formula & symmetry & method & orbital magnetic moment of the most magnetic atom (r2SCAN) [Bohr magnetons] \\
\hline
orthorhombic LaMn$_2$PN & Cmcm & r2SCAN with spin-orbit coupling in second variation & 0.007 \\
tetragonal Fe$_5$GeB$_2$ & I4/mcm & r2SCAN with spin-orbit coupling in second variation & 0.042 \\